Calculated properties

Crystal, Symmetry, Case, expt., Functional, Remark, Result
RhZn13, C2/m, "(001) surface, ending in half a plane of Zn over Zn and 2 Zn", -, r2SCAN meta-GGA, -, tensile surface stress τ averaged over in-plane directions 0.4 N/m
NaO₆PdTe, P3̄1c, -, -, r2SCAN meta-GGA, -, atomic volume 12.9 Å3/atom
nickel tungsten oxide, P2/c, at 600 K, -, r2SCAN+U, -, "κL,a 4.2 W/(m·K); phonon thermal conductivity along b 3.4 W/(m·K); κph ∥ c 5.9 W/(m·K)"
CdLaOSb, P4/nmm, -, -, r2SCAN meta-GGA, -, rms vibrational amplitude of oxygen in the c direction at 298 K 0.103 Å; square root of the mean-square displacement (MSD) of O along an axis normal to c at 298 K 0.091 Å
Zn2HfO4, C2/m, holes, -, r2SCAN+SOC, -, maximum PF/τ at 300 K 16 ×10¹⁰ W/(m K² s); maximum PF/τ at 600 K 47 ×10¹⁰ W/(m K² s); maximum PF/τ at 900 K 69 ×10¹⁰ W/(m K² s)
paraelectric antimony sulphoiodide, -, "Hg atom occupying a Sb lattice site (Hg(Sb)), 1 in 8", "undoped SbSI (paraelectric, Pnma): optical gap = 1.95 eV (300 K, optical absorption edge)", DFT-LDA, -, theoretical width of the largest electronic gap close to EF 1.288 eV; theoretical E_LUMO − E_HOMO 0.000 eV
indium orthoniobate, C2/m, "interstitial H atom (Hᵢ), in the growth that favours it most", -, r2SCAN with HSE06 band edges, further charges may be stable, defect formation energy E^f for a mid-gap Fermi level 0.10 eV
amorphous Si₂N₂O, -, interstitial O (Oᵢ), -, HSE06 hybrid DFT, this method missed its lab check in oxides; a learned potential made the glass, "standard deviation over sites of the vertical charge transition level above the VBM, charge -1 to -2 0.40 eV"
AlInLa₂O₆, P2₁/c, -, -, r2SCAN meta-GGA, -, electron occupation of the 5d subshell per lanthanum atom 1.1; occupied La 5d band center relative to the valence band maximum -2.22 eV; electron occupation of the 4f subshell per lanthanum atom 0.2; occupied La 4f band center relative to the valence band maximum -1.39 eV; electron occupation of the 5s subshell per indium atom 0.5; occupied In 5s band center relative to the valence band maximum -5.18 eV
Bi₃LaS₆, P2₁/m, at 300 K, -, r2SCAN+rVV10, -, 3rd-order/2nd-order force ratio in percent for thermal displacements with classical statistics 20; four-phonon percentage of the total scattering rate of heat-carrying phonons 9; wave-like tunneling share of κL in percent 17
OSc₂Se₂, C2/m, conduction electrons, -, r2SCAN+SOC, -, maximum PF/τ at 300 K 6.4 ×10¹⁰ W/(m K² s); maximum PF/τ at 600 K 17 ×10¹⁰ W/(m K² s); maximum PF/τ at 900 K 28 ×10¹⁰ W/(m K² s)
As₂B₃GaN₂, Imm2, -, -, r2SCAN+D3(BJ), -, atomic volume 15.5 Å3/atom
LaSi₂ deposited on GaAs(110), -, -, -, r2SCAN with HSE06 band edges, this method failed a lab check: a barrier's change between two contacts on one III–V crystal; this method failed a lab check: a barrier's change between two nitrides or other such compounds on Si or Ge, φBn 0.31 eV; φBp 0.91 eV
Ba₄O₈RhSb, Cmmm, "vacant O site (Va(O)), site 4j at 0 0.35 0.5", -, DD-RSH-CAM, further charges may be stable, E(+1/+2) - E_VBM 0.69 eV; E_CBM - E(+1/+2) 2.68 eV; E(0/+1) - E_VBM 1.01 eV; E_CBM - E(0/+1) 2.37 eV
CoMg₁₃, C2/m, "(001) surface plane, Mg termination above Mg and 2 Mg and, on the other side, Mg termination above 2 Mg", -, r2SCAN meta-GGA, -, average surface energy 0.88 J m⁻²; mean surface stress (fxx + fyy)/2 (tension positive) 0.7 N/m
Al₂GaP₃, P3m1, -, -, r2SCAN meta-GGA, -, cell parameter a 3.865 Å; unit-cell edge length c 9.462 Å; D_calc 2.939 g/cm³; average nearest-neighbor distance ⟨dNN⟩ 2.365 Å; smallest first-neighbour distance of aluminum 2.364 Å; longest Al bond length in the first coordination shell 2.371 Å
Mg₃Pd₂Ti, Fd3̄m, -, -, r2SCAN meta-GGA, -, DOS(EF) 0.54 per eV per atom
Heusler MnPd₂Sn, -, -, saturation moment per atom = 1.05 μB (ground state), PBE+D3, -, net magnetization 1.03 Bohr magnetons per atom
As₄Pt₃ScSr₂, P4̄m2, -, -, r2SCAN meta-GGA, -, atomic volume 20.8 Å3/atom
AuFrS₃Si, C2/m, -, -, r2SCAN+rVV10, -, mean on-site force constant Φii of Fr 25 N/m; mean on-site force constant Φii of Au 134 N/m; mean on-site force constant Φii of Si 307 N/m; mean on-site force constant Φii of S 170 N/m
MnRh₆Sn, P4/mmm, -, -, r2SCAN meta-GGA, -, Mn-projected spin moment magnitude from a calculation with spin-orbit coupling 3.63 μ_B
Ga₂O₁₁Si₄, P1̄, -, -, r2SCAN+D3(BJ), -, formation energy -2.69 eV per atom
K2Si4O9, P63/m, at 300 K, -, r2SCAN meta-GGA, -, "κL,a 3.6 W/(m·K); phonon thermal conductivity along b 3.6 W/(m·K); κph ∥ c 6.9 W/(m·K)"
Pb3MoO6, C2/m, -, -, DFT (PBEsol), -, hole effective mass mh* harmonically averaged over directions 0.546 m_e; median optical excitation energy 3.913 eV
Mg₂RuSc₃, P4/mmm, -, -, r2SCAN meta-GGA, -, modulus of elasticity in shear 39.9 GPa; elastic modulus 99.5 GPa; ν 0.25; D_calc 3.71 g/cm³; modulus of hydrostatic compression 61.7 GPa; A^U 1.6
spinel zinc iron oxide, -, "(110) surface plane, half a layer of O termination above half a layer of Fe, half a layer of O and ZnFeO₂, from the bulk band edges", -, HSE06 hybrid DFT, -, VBM depth below vacuum 7.26 eV
Ca₂Ga₇Zn, P4̄m2, -, -, r2SCAN meta-GGA, -, reflectance at 450 nm 63 %; reflectance at 550 nm 60 %; reflectance at 633 nm 58 %; reflectance at 650 nm 57 %
ordered Zr₀.₇₅Ti₀.₂₅N, Pm3̄m, "N diffusion via vacancies, path: the easiest", -, r2SCAN on a learned potential's paths, -, barrier height for migration 2.46 eV
CuPt₂Ti₂, P4/mbm, -, -, r2SCAN meta-GGA, -, ratio of absorption cross-section to particle volume for a small sphere suspended in water at wavelengths of 400 to 700 nm 14 μm²/μm³; ratio of absorption cross-section to particle volume for a small sphere suspended in water at wavelengths of 700 to 1350 nm 4.8 μm²/μm³
CaCl₆SnSr, P4₂nm, -, -, r2SCAN+rVV10, -, mean atoms-in-molecules (AIM) charge on Sr 1.64 e; mean atoms-in-molecules (AIM) charge on Ca 1.61 e; mean atoms-in-molecules (AIM) charge on Sn 1.38 e; mean atoms-in-molecules (AIM) charge on Cl -0.77 e
LuO₄Ru, P2₁/c, -, -, r2SCAN meta-GGA, elastically unstable, elastic constant C11 242 GPa; elastic constant C12 123 GPa; elastic constant C13 104 GPa; elastic constant C22 330 GPa; elastic constant C23 115 GPa; elastic constant C33 343 GPa
Cu₈Rh, I4/mmm, "Pt atom occupying a Cu lattice site (Pt(Cu)) (next to 10 Cu and 2 Rh), 1 in 24", -, TM, -, density of states N(E) averaged over approximately EF ± 0.4 eV 0.520 states/eV per atom